Computed values

r²SCAN run on Cd₃Al₂Si₃O₁₂ (space group Ia3̄d) finished: volume of the unit cell = 1653 Å³, number of formula units Z = 8
HSEsol run on Hf₂Ti₃Pt (space group R3̄m) finished: volume of the unit cell (hexagonal axes) = 321.5 Å³, number of formula units Z = 3, volume per atom = 17.86 Å³
GGA-PBE run on Tb₂Fe₅Zn₂ (space group R3̄m) finished: volume of the unit cell (hexagonal axes) = 858.1 Å³, number of atoms in the cell = 54
optB88-vdW run on Sr₂AsCl (space group R3̄m) finished: volume of the unit cell (hexagonal axes, 12 atoms) = 370.3 Å³, volume per atom = 30.86 Å³
GGA-PBEsol run on Co₃PdNi₂ (space group P3m1) finished: volume of the unit cell = 67.54 Å³, number of atoms in the cell = 6, volume per atom = 11.26 Å³
r²SCAN run on CaMn2Co5 (space group Cmcm) finished: volume of the unit cell (Z = 12) = 1462 Å³, volume per atom = 15.23 Å³
GGA-PBEsol run on Sr2CdO3 (space group Immm) finished: volume of the unit cell = 186.1 Å³, number of atoms in the cell = 12
r²SCAN run on TaMn (space group P4/nmm) finished: volume of the unit cell (4 atoms) = 63.40 Å³
r²SCAN+rVV10 run on Pr₅Bi₃ (space group P6₃/mcm) finished: volume of the unit cell = 519.2 Å³, number of atoms in the cell = 16
SevenNet-0 (machine-learned potential) run on CsNdTi₂O₆ (space group P4/mmm) finished: volume of the unit cell (Z = 1) = 126.9 Å³
GGA-PBEsol run on Sn₃Si₅C₄ (space group P3m1) finished: volume of the unit cell = 191.9 Å³, number of formula units Z = 1, volume per atom = 15.99 Å³
GGA-PBEsol run on ScBiO₄ (space group Cmmm) finished: volume of the unit cell = 154.3 Å³, number of atoms in the cell = 12
GGA-PBEsol run on NbRu (space group P4/mmm) finished: volume of the unit cell = 30.89 Å³, number of atoms in the cell = 2
r²SCAN+D3(BJ) run on Ti₄Al (space group I4/m) finished: volume of the unit cell = 164.5 Å³, number of formula units Z = 2
GGA-PBEsol run on MnCr₂TiO₆ (space group R3) finished: volume of the unit cell (hexagonal axes) = 297.9 Å³, number of formula units Z = 3, volume per atom = 9.932 Å³
r²SCAN run on Cu3Au-type TiIr₃ finished: volume of the unit cell (4 atoms) = 57.11 Å³